compound; symmetry; theory; result
Sr2P2S6·10H2O; P-1, No. 2; r²SCAN+rVV10; "conduction-band density-of-states effective mass 1.2 m_0; effective density of states for electrons at room temperature 3.1e+19 cm⁻³; energy offset of the second conduction band from the first 0.16 eV; m_h 41 m_0; m_h* (DOS) 13 m_0; effective density of states in the valence band at room temperature 1.1e+21 cm⁻³"
Ir2Pt6BeSi3; F-43m; DFT-r2SCAN; average volume per atom 14.7 Å³/atom
Ba2GeO4; Pnma; r²SCAN+SOC; "spin splitting of the valence band 0.00 meV; k-linear spin-splitting coefficient of the valence band 0.00 eV Å; spin splitting of the conduction band 0.00 meV; conduction-band spin-splitting coefficient α 0.00 eV Å"
MnPt2Cu5; Pbam; DFT-r2SCAN; net magnetic moment μ 0.00 μ_B/atom